First-principles data

With r²SCAN, we obtain for Ba3Y2MoO9 in Immm a mean Bader charge on barium atoms of 1.59 e, a mean Bader charge on yttrium atoms of 2.18 e, a mean Bader charge on molybdenum atoms of 2.88 e and a mean Bader charge on oxygen atoms of -1.34 e.
Calculations on C3H4LiN7O in P-1 with r2SCAN+rVV10 yield an elastic tensor component C45 of -3.1 GPa, an elastic tensor component C46 of -0.3 GPa and an elastic tensor component C56 of -1.7 GPa.